Computed values

Compound, Symmetry, Case, Method, Remark, Result
Hf4IrAu, P4/mmm, "+3% uniaxial strain along [001], other dimensions held", r²SCAN, -, lowest Γ-point phonon frequency excluding acoustic modes (imaginary reported as negative) 59.78 cm^-1
Hf3Ni3Bi4, "I-43d, cubic", -, r²SCAN, -, shear modulus G 56.7 GPa; Young's modulus 147 GPa; Poisson's ratio 0.29; crystal density 12.9 g/cm^3; inverse volume compressibility 118 GPa; universal elastic anisotropy index 0.10
Sn3Ge4SeTe6, "R3m, rhombohedral", "As at the Se position, 1 in every 4 substituted", HSE, doubtful: it includes the strain energy of another functional's geometry, substitution energy 0.89 eV
amorphous Ge50S50, -, -, r²SCAN, a learned potential made the glass, static relative permittivity 19.711
YCu7O12, "Im-3, cubic", (111) surface, r²SCAN, may be polar, E_surf 1.45 J/m²
Ca(SCN)2·4H2O, P3221, -, r²SCAN+rVV10 shifted to the HSE06 gap, -, long-wavelength index of refraction 1.72; optical dielectric constant 2.94; n(589 nm) 1.75; birefringence Δn at long wavelengths 0.028; optical anisotropy Δn (589 nm) 0.028; Vd 31
Tl2VBr4F2, "I4/mmm, tetragonal", -, r²SCAN+U+rVV10 shifted to the HSE06 gap, -, "calculated absorption onset energy minus bandgap 0.30 eV; photon energy hν at the 10 per micron onset of direct absorption 3.62 eV; direct contribution to the absorption coefficient at 589 nm 0.19 per μm; ideal solar cell efficiency η (thickness L = 0.5 μm, direct absorption) 14.0 %"
Cu2HgSnTe4, Ama2, -, BEEF-vdW, -, volume per atom 32.2 Å³ per atom
Tl2Hg2UI6, "C2/m, monoclinic", -, r²SCAN+rVV10, -, magnetization M 0.00 Bohr magnetons per atom
Co13Ga3, Amm2, -, r²SCAN, -, unscreened plasma frequency 4.19 eV; Fermi-surface rms average of vF 4.13 ×10⁵ m/s; ρ0 × λ 15.5 ×10⁻¹⁶ Ω m²; smallest principal plasma frequency 3.88 eV; highest plasma frequency ωp in any direction 4.35 eV; ρ0λ along the best axis 13.3 ×10⁻¹⁶ Ω m²
BaPrMn2O6, P4/mmm, -, r²SCAN+U, -, Fermi-level density of states 0.094 per eV per atom
BaSiF6 (barium hexafluorosilicate), "R-3m, rhombohedral", "under uniaxial strain of +3% in the [0001] direction, other dimensions fixed", HISS, -, lowest Γ-point phonon frequency excluding acoustic modes (imaginary reported as negative) 40.15 cm^-1
RbScS2, "R-3m, rhombohedral", at T = 300 K, r²SCAN, -, wavenumber below which modes carry 50% of the heat in a polycrystal with 100 nm grains 90 cm^-1; wavenumber below which modes carry 90% of the heat in a polycrystal with 100 nm grains 245 cm^-1
WRhCoCu, "F-43m, cubic", -, r²SCAN, -, "crystal density 13.00 g/cm^3; average nearest-neighbour interatomic distance 2.570 Å; a 5.935 Å; ⟨dNN⟩ (W site, 8-fold coordination) 2.570 Å"
Sc2Se, "P6_3/mmc, hexagonal", "S at the Se position, 1 in every 8 substituted", MS0, -, substitution energy -0.56 eV
Ac2HgIO8, "C2/m, monoclinic", -, HSE, -, calculated energy gap for one spin direction 4.27 eV